DFT results

| crystal | symmetry | theory | result |
|---|---|---|---|
| In3UI2Br6 | C2/m | r²SCAN+U | electron mass (at 15° from [10−1]) 0.28 m_e; electron mass (along b) 0.75 m_e; electron mass (at 31° from [101]) 7.0 m_e |
| tetragonal silver copper vanadium selenide (AgCu2VSe4) | P-42m | DFT (r2SCAN) | electron mass (in the ab plane) 2.2 m_e; electron mass (along c) 7.9 m_e |
| monoclinic C10H6N2O4 | C2/c | r²SCAN+rVV10 | electron mass (along [101]) 2.2 m_e; electron mass (at 17° from [10−1]) 8.0 m_e; electron mass (along b) 38 m_e |
| InAl11O17 | P63/mmc | DFT (r2SCAN) | electron mass (in the ab plane) 1.1 m_e; electron mass (along c) 28 m_e |
| triclinic C12H11CdN5O6 | P-1 | r²SCAN+rVV10 | electron mass (at 4° from [1−10]) 16 m_e; electron mass (along [110]) 20 m_e |
| monoclinic rubidium molybdenum fluoride (Rb3MoF6) | P21/c | r²SCAN+U | electron mass (at 16° from the normal to the bc plane) 0.52 m_e; electron mass (across that direction) 0.53 m_e |
| orthorhombic sodium palladium sulfide (Na2PdS2) | Immm | DFT (r2SCAN) | electron mass (along a) 0.28 m_e; electron mass (along b) 0.33 m_e |
| monoclinic technetium tetraiodide | P2/c | r²SCAN+rVV10 | electron mass (at 4° from c) 0.84 m_e; electron mass (along b) 5.5 m_e; electron mass (at 4° from the normal to the bc plane) 13 m_e |
| monoclinic BaGeS3 | P21/c | r²SCAN+rVV10 | electron mass (along b) 0.53 m_e; electron mass (at 10° from [101]) 0.58 m_e; electron mass (at 3° from [10−1]) 0.71 m_e |
| CsRbHgCl4 | P21/m | r²SCAN+rVV10 | electron mass (along b) 0.50 m_e; electron mass (at 8° from c) 0.65 m_e; electron mass (at 8° from the normal to the bc plane) 0.77 m_e |
| rhombohedral potassium yttrium protactinium sulfide (K3Y3PaS8) | R-3m | r²SCAN+rVV10 | electron mass (in the ab plane) 0.88 m_e; electron mass (along c) 0.93 m_e |
| tetragonal potassium tantalum oxide (K3TaO4) | I-42m | DFT (r2SCAN) | electron mass (in the ab plane) 0.61 m_e; electron mass (along c) 0.58 m_e |
| triclinic barium bismuth oxide (Ba8Bi4O17) | P1 | DFT (r2SCAN) | electron mass (at 4° from a) 0.36 m_e; electron mass (at 4° from b) 0.50 m_e |
| GdFe3(BO3)4 | R32 | r²SCAN+U | electron mass (in the ab plane) 31 m_e; electron mass (along c) 36 m_e |
| monoclinic sodium cerium cadmium oxide (Na2CeCdO4) | P2/m | DFT (r2SCAN) | electron mass (along b) 9.5 m_e |
| Mg3In2S6 | R3 | r²SCAN+rVV10 | electron mass (in the ab plane) 0.28 m_e; electron mass (along c) 0.33 m_e |